{"compound": "C₈H₇BrO₂", "space_group": "P1̄", "system": "at p = 8 GPa", "method": "r2SCAN+D3(BJ)", "mean electron effective mass [m_e]": 3.24}
{"compound": "Al₃Ba₂O₆F", "space_group": "P1̄", "method": "r2SCAN meta-GGA", "mean electron effective mass [m_e]": 0.47}
{"compound": "LaFCl₂", "space_group": "R3m", "system": "[11̄00] axis strained uniaxially by +1.5%", "method": "rev-vdW-DF2", "remark": "doubtful: the pseudopotential, basis or grid may have caused an error", "mean electron effective mass [m_e]": 2.30}
{"compound": "strontium zinc beryllium fluoride (SrZnBe₂F₈)", "space_group": "C2/m", "method": "r2SCAN meta-GGA", "mean electron effective mass [m_e]": 0.62}
{"compound": "lanthanum tantalate", "space_group": "Pbca", "system": "(001) in-plane biaxial strain of -1.2%", "method": "r2SCAN meta-GGA", "mean electron effective mass [m_e]": 0.53}
{"compound": "W3S2Se4", "space_group": "P3m1", "system": "+1% uniaxial strain along [11-20]", "method": "HSE06+D3", "mean electron effective mass [m_e]": 0.36}
{"compound": "Ca₂ZnB₂O₆", "space_group": "C2/m", "method": "r2SCAN meta-GGA", "mean electron effective mass [m_e]": 0.49}
{"compound": "thorite (thorium silicate)", "method": "r2SCAN meta-GGA", "mean electron effective mass [m_e]": 3.50}
{"compound": "potassium lithium uranium selenide (K₂LiUSe₄)", "space_group": "P2/m", "method": "r2SCAN+rVV10", "mean electron effective mass [m_e]": 8.20}
{"compound": "Mg₂Sr₃BaS₄Br₄", "space_group": "Amm2", "method": "DFT (PBEsol)", "remark": "doubtful", "mean electron effective mass [m_e]": 0.36}
{"compound": "C18H16BrNO2", "space_group": "P-1", "method": "r2SCAN+rVV10", "mean electron effective mass [m_e]": 4.60}
{"compound": "rubidium bismuth beryllium fluoride (RbBiBe₂F₈)", "space_group": "R32", "method": "r2SCAN meta-GGA", "mean electron effective mass [m_e]": 3.90}
{"compound": "lithium silver mercury fluoride (Li₂Ag₂HgF₆)", "space_group": "C2/m", "method": "r2SCAN meta-GGA", "mean electron effective mass [m_e]": 0.53}
{"compound": "AlRb₂H₂F₃", "space_group": "Cmmm", "method": "r2SCAN meta-GGA", "mean electron effective mass [m_e]": 1.40}
{"compound": "cesium potassium gold arsenide (Cs₃KAu₂As₂)", "space_group": "Pm", "method": "r2SCAN+rVV10", "mean electron effective mass [m_e]": 0.41}
{"compound": "AlPTeSe₃", "space_group": "P1", "method": "r2SCAN meta-GGA", "mean electron effective mass [m_e]": 0.62}
{"compound": "zinc tin fluoride (ZnSnF₄)", "space_group": "C2/c", "method": "r2SCAN meta-GGA", "mean electron effective mass [m_e]": 1.50}
{"compound": "zircon (ZrSiO₄)", "method": "DFT (PBEsol)", "mean electron effective mass [m_e]": 3.08}
{"compound": "Ba2CaSeO6", "space_group": "Fm-3m", "method": "r2SCAN meta-GGA", "mean electron effective mass [m_e]": 0.57}
{"compound": "strontium magnesium tin oxide (SrMg₂Sn₂O₇)", "space_group": "I4/mmm", "method": "r2SCAN meta-GGA", "mean electron effective mass [m_e]": 0.33}
{"compound": "K₄OIBr", "space_group": "I4mm", "method": "r2SCAN+rVV10", "mean electron effective mass [m_e]": 0.40}
{"compound": "cesium aluminum sulfide (CsAlS₂)", "space_group": "C2/c", "system": "same cell size and shape as CsAlSe₂", "method": "SCAN", "mean electron effective mass [m_e]": 0.35}
{"compound": "Au₂GeSe₃", "space_group": "Cmc2₁", "method": "DFT-LDA", "mean electron effective mass [m_e]": 0.42}
{"compound": "PSnF₇", "space_group": "P1̄", "method": "r2SCAN+rVV10", "remark": "doubtful", "mean electron effective mass [m_e]": 1.28}
{"compound": "Co₂TeO₃F₂", "space_group": "Pnma", "method": "r2SCAN+U", "mean electron effective mass [m_e]": 4.40}
{"compound": "C₆H₂Br₂ClF", "space_group": "P2₁/c", "method": "r2SCAN+rVV10", "mean electron effective mass [m_e]": 3.90}
{"compound": "potassium tin bromide (K₂Sn₃Br₈)", "space_group": "C2/m", "method": "r2SCAN+rVV10", "mean electron effective mass [m_e]": 0.56}
{"compound": "MnCr₂Ti₃P₆O₂₄", "space_group": "P1", "method": "r2SCAN+U", "mean electron effective mass [m_e]": 42.00}
{"compound": "calcium lead gallium oxide (CaPbGa₄O₈)", "space_group": "Imm2", "method": "r2SCAN meta-GGA", "mean electron effective mass [m_e]": 1.30}
{"compound": "InCdSbSe", "space_group": "R3m", "method": "MVS", "mean electron effective mass [m_e]": 0.14}
{"compound": "ordered ZrSe₀.₅S₁.₅", "space_group": "C2/m", "method": "r2SCAN+rVV10", "mean electron effective mass [m_e]": 0.53}
{"compound": "SrZn2O3", "space_group": "Immm", "method": "r2SCAN meta-GGA", "mean electron effective mass [m_e]": 0.31}